| Crystal | Method | Remark | Result |
|---|---|---|---|
| GaO<sub>2</sub>H (100) (Pnma)/CsO (010) (Immm) heterointerface | r2SCAN+rVV10 with HSE06 band edges | - | band offset VBM(GaO<sub>2</sub>H) − VBM(CsO) -4.33 eV; band offset CBM(GaO<sub>2</sub>H) − CBM(CsO) -2.04 eV |
| Imma Zn2SnO4(001) [spinel (100)] on I-42m Cu2CdSiTe4(001) | r2SCAN+rVV10 with HSE06 band edges | - | band offset VBM(Zn<sub>2</sub>SnO<sub>4</sub>) − VBM(Cu<sub>2</sub>CdSiTe<sub>4</sub>) -1.96 eV; band offset CBM(Zn<sub>2</sub>SnO<sub>4</sub>) − CBM(Cu<sub>2</sub>CdSiTe<sub>4</sub>) -0.28 eV |
| Zr<sub>3</sub>N<sub>4</sub> (100) (Pnma)/Er<sub>2</sub>O<sub>2</sub>Se (0001) (P-3m1) heterointerface | r2SCAN+rVV10 with HSE06 band edges | 4f levels left out | band offset VBM(Zr<sub>3</sub>N<sub>4</sub>) − VBM(Er<sub>2</sub>O<sub>2</sub>Se) -0.64 eV; band offset CBM(Zr<sub>3</sub>N<sub>4</sub>) − CBM(Er<sub>2</sub>O<sub>2</sub>Se) -1.65 eV |
| Amm2 KNbO3(100) on Pm-3m SrZrO3(100) | r2SCAN+rVV10 with HSE06 band edges | - | band offset VBM(KNbO<sub>3</sub>) − VBM(SrZrO<sub>3</sub>) -1.31 eV; band offset CBM(KNbO<sub>3</sub>) − CBM(SrZrO<sub>3</sub>) -2.87 eV |
| AlGaAs<sub>2</sub> (100) (P-4m2) [zincblende (110)]/SiGe (110) (F-43m) heterointerface | r2SCAN+rVV10 with HSE06 band edges | - | band offset VBM(AlGaAs<sub>2</sub>) − VBM(SiGe) -0.665 eV; band offset CBM(AlGaAs<sub>2</sub>) − CBM(SiGe) 0.0770 eV |
| BP (110) (F-43m)/KNiF<sub>3</sub> (110) (Pm-3m) heterointerface | r2SCAN+rVV10 with HSE06 band edges | - | band offset VBM(BP) − VBM(KNiF<sub>3</sub>) 3.50 eV; band offset CBM(BP) − CBM(KNiF<sub>3</sub>) -0.79 eV |
| Fm-3m BaO(100) on Fd-3m Si(100), fit 2 | r2SCAN+rVV10 with HSE06 band edges | - | band offset VBM(BaO) − VBM(Si) -1.40 eV; band offset CBM(BaO) − CBM(Si) 0.712 eV |
| Pb<sub>2</sub>ZrTiO<sub>6</sub> (110) (I4mm) [perovskite (100)]/Bi<sub>2</sub>Al<sub>4</sub>O<sub>9</sub> (001) (Pbam) heterointerface | r2SCAN+rVV10 with HSE06 band edges | - | band offset VBM(Pb<sub>2</sub>ZrTiO<sub>6</sub>) − VBM(Bi<sub>2</sub>Al<sub>4</sub>O<sub>9</sub>) 0.679 eV |